Computed values

Q: What does PET-OMAD-S (machine-learned potential) give for AgTlSiSe4 [I-4]?
A: The cell volume (14 atoms) is 353.1 Å³.

Task: estimate the r²SCAN+SOC result for Al3Rh4Ti [P4/mmm, no. 123].
Answer: cell volume 108.9 Å³, number of formula units Z 1 and volume per atom 13.61 Å³

Q: What does PBEsol give for V2Au3Zn [P4/mmm]?
A: The cell volume is 91.29 Å³, the number of formula units Z is 1 and the volume per atom is 15.21 Å³.

Task: estimate the PBEsol result for NaIn3Sb2Te2 [P-4m2].
Answer: cell volume 290.8 Å³ and number of atoms in the cell 8

Task: estimate the r²SCAN+U result for Ba3Fe2NpO9 [P-3m1].
Answer: cell volume 208.9 Å³, number of atoms in the cell 15 and volume per atom 13.93 Å³

Q: What does optB88-vdW give for CuAg2Sn [I4/mmm]?
A: The cell volume is 150.2 Å³, the number of atoms in the cell is 8 and the volume per atom is 18.77 Å³.

Task: estimate the PBEsol result for ScYO3 [P3m1].
Answer: cell volume (5 atoms) 60.53 Å³

Task: estimate the PBEsol result for AlCa4GaIr2Rh2 [C2, no. 5].
Answer: cell volume 399.0 Å³ and number of formula units Z 2

Q: What does r2SCAN give for GeMn2Si3 [Amm2, no. 38]?
A: The cell volume is 144.5 Å³ and the number of formula units Z is 2.

Q: What does PBE give for PdPtSi2 [Pmc21, no. 26]?
A: The cell volume is 121.6 Å³ and the number of formula units Z is 2.

Q: What does r²SCAN+rVV10 give for CdIn4P4Se [R3m, no. 160]?
A: The cell volume (hexagonal axes, 30 atoms) is 780.3 Å³.

Q: What does r2SCAN give for Ca3F2N2Sr [R-3m, no. 166]?
A: The cell volume (hexagonal axes) is 784.0 Å³ and the number of atoms in the cell is 48.